DFT results

1. tetragonal Sc3NbCo4 (I4/mmm, tetragonal): DFT-r2SCAN bulk modulus 125 GPa
2. triclinic V2Ni5Rh2 (P-1, triclinic): DFT-r2SCAN interband ε2 (0.5 eV) 158, interband ε2 (0.75 eV) 103, interband ε2 (1 eV) 69, interband ε2 (1.25 eV) 53, interband ε2 (1.5 eV) 45, interband ε2 (2 eV) 39
3. amorphous Y0.5Zr0.5O1.07N0.46 on 4H-SiC: r2SCAN with hybrid band edges (remark: a learned potential made the glass) hole barrier 0.982 eV
4. orthorhombic TmAgSe2 (P2_12_12_1, orthorhombic), Sr replacing Ag (Sr(Ag)), growth conditions giving the lowest defect formation energy: r2SCAN with HSE06 band edges formation energy with Fermi level in mid gap 1.63 eV
5. KBaMnO4 (Pnma): r2SCAN+U and HSE06 strongest infrared line 779 cm-1, strongest infrared line's intensity 1148 km/mol, total infrared intensity 3993 km/mol, highest polar longitudinal frequency 874 cm-1
6. monoclinic Tl3In2I5 (C2/m, monoclinic): r2SCAN+SOC calculated band gap 1.79 eV
7. triclinic GaAl3O6 (P-1, triclinic): DFT-HSE06 formation energy -2.84 eV per atom
8. AlB2N3 (Cmc21), at 8 GPa: PET-MAD-S 1.6 (machine-learned potential) volume 7.0 Å³ per atom
9. trigonal BiGeAsO6 (P312, trigonal): DFT-HSE06 calculated least direct gap 4.26 eV, calculated band gap with spin-orbit coupling 3.27 eV
10. rhombohedral Cd2Zn3Te5 (R3m, rhombohedral): DFT-r2SCAN lowest optical phonon at the zone centre (negative if imaginary) 23.41 cm⁻¹, mean lattice thermal conductivity at 300 K 4.473 W/(m K), lattice thermal conductivity across the c axis at 300 K 4.985 W/(m K), mean lattice thermal conductivity at 300 K with a single isotope of each element 4.579 W/(m K)
11. BaPd2S4 (P21/m), Br on S's site, site 2e at 0.8 0.25 0.51, in the growth that favours it most: r2SCAN with HSE06 band edges formation energy with Fermi level at valence band top (charge +1) 0.34 eV, formation energy with Fermi level at valence band top (charge 0) 1.21 eV, formation energy with Fermi level at valence band top (charge -1) 2.58 eV
12. Pd8SnBi2 (Immm): DFT-r2SCAN colour CIELAB (L*) 82, colour CIELAB (a*) 1, colour CIELAB (b*) 5, colour CIELAB (C*) 5
13. tetragonal Al6PAs5 (P-4m2, tetragonal): DFT-PBEsol electron effective mass 0.31 electron masses
14. LaNiRhSnP (P4/nmm): DFT-r2SCAN field gradient Vzz (La) 4.48 ×10²¹ V/m², field gradient's asymmetry (La) 0.00, quadrupole coupling size (La) 22.3 MHz, highest NQR line (La) 4.78 MHz, field gradient Vzz (Ni) -1.97 ×10²¹ V/m², field gradient's asymmetry (Ni) 0.00
15. amorphous Si17Te83: r2SCAN+rVV10 (remark: a learned potential made the glass; this method failed its lab check; its conductivities tend to be low) Allen-Feldman thermal conductivity at 300 K 0.116 W/(m K), thermal diffusivity at 300 K 0.107 mm²/s
16. monoclinic K2SrUSe4 (P2/m, monoclinic): r2SCAN+rVV10 site moments (U) 2.01 μB